Formula	Space group	Method	Remark	Result
NdTiGe	P4/nmm	PBEsol	4f moments left out; the magnetic order is undecided	total spin moment 0.1 μB/formula unit
Fe7InCN	P4/nmm	r²SCAN	another spin order may be lower	magnetic moment 16.58 μB/formula unit
La2AgSi	P21/m	r²SCAN	-	total spin moment 0.87 μB/formula unit
Ca4Ni3In16	P4/mmm	r²SCAN	-	total magnetic moment 0.00 μB/formula unit
KBa4O5	I4/m	r2SCAN+rVV10	the magnetic order is undecided	total magnetic moment 1.0 μB per formula unit
NbZrTi2O8	P422	HSE06	another spin order may be lower	net moment per formula unit 1.00 μB
LiMn2AsS	P4/nmm	r²SCAN	-	total spin moment 0.00 μB per formula unit
L10 PdMn	-	PBEsol	not the ground state	magnetic moment 4.47 μB per formula unit
Cu2MnIn	Fm-3m	r2SCANh	-	net moment m per formula unit 4.13 μ_B
Mg2(SO4)S	Pna21	r2SCAN+rVV10	-	total spin moment 0.00 μB per formula unit
plutonium phosphide (PuP)	Fm-3m	r²SCAN	-	net magnetic moment 5.0 μB per formula unit
Ti2CrC2N	I4mm	SCAN	another spin order may be lower	net moment m per formula unit 2.14 μ_B
Sr2LaCo3O8	Pbcm	r2SCAN+U	-	total spin moment 0.00 μB per formula unit
Zr6CoAl2	P-62m	r²SCAN	the magnetic order is undecided	magnetic moment 1.22 μB per formula unit
TiFe3Al2	P4/mmm	OFR2	another spin order may be lower	net moment 1.41 μB/formula unit
NaFe2BiO6	R3	LDA	another spin order may be lower	net moment m per formula unit 7.26 μ_B